Calculated properties

* TaGdRa<sub>2</sub>O<sub>6</sub> (space group Fm-3m): DFT (r2SCAN) unit cell volume (Z = 4) 635.2 Å³, volume per atom 15.88 Å³
* PuSc<sub>2</sub>MnO<sub>8</sub> (space group Cmmm): DFT (r2SCAN) unit cell volume (24 atoms) 282.5 Å³, volume per atom 11.77 Å³
* C4H5N3O2 (space group P1): r2SCAN+D3(BJ) unit cell volume 130.0 Å³, number of formula units Z 1
* Dy<sub>2</sub>Ba<sub>3</sub>P<sub>4</sub>S<sub>16</sub> (space group Pbcn): BLYP unit cell volume 2791 Å³, number of formula units Z 4
* Nb<sub>6</sub>Si<sub>5</sub> (space group Ibam): DFT (r2SCAN) unit cell volume 691.2 Å³, number of atoms in the cell 44
* ZrCoIrZn (space group F-43m): DFT (r2SCAN) unit cell volume 239.5 Å³, number of formula units Z 4
* CoScTe (space group F-43m): r2SCAN+rVV10 unit cell volume 215.8 Å³, number of formula units Z 4
* NiSr<sub>9</sub> (space group R3m): DFT (r2SCAN) unit cell volume (hexagonal axes, Z = 6) 3047 Å³
* Pt<sub>2</sub>PdCr (space group P4/mmm): DFT (r2SCAN) unit cell volume 58.44 Å³, number of atoms in the cell 4, volume per atom 14.61 Å³
* Ga<sub>2</sub>Ti<sub>6</sub>N (space group I4/mmm): MACE-MPA-0 (machine-learned potential) (remark: doubtful) unit cell volume 270.1 Å³, number of atoms in the cell 18
* Li2ReCl6 (space group R-3): MACE-MPA-0+D3(BJ) (machine-learned potential) unit cell volume (hexagonal axes, Z = 3) 596.2 Å³
* RaSrI4 (space group P212121): HSEsol unit cell volume 1070 Å³, number of atoms in the cell 24
* Sr2HoRuO6 (space group P21/c): DFT (r2SCAN) unit cell volume 271.8 Å³, number of atoms in the cell 20
* CoCu3Al6 (space group P3m1): DFT (PBEsol) unit cell volume (Z = 1) 141.5 Å³
* CaAu3Ga (space group I4mm): DFT (r2SCAN) unit cell volume (Z = 2) 207.7 Å³
* BAl2N2As (space group P3m1): DFT (r2SCAN) unit cell volume 140.0 Å³, number of formula units Z 2